DFT results

compound  space group  method  critical temperature within the anisotropic Migdal–Eliashberg formalism [K]  experiment
Nb3Mo  Fm-3m  anisotropic Eliashberg theory in PBEsol  4.4  Nb0.75Mo0.25 (alloy, bcc, Im-3m): superconducting temperature = 3.4 K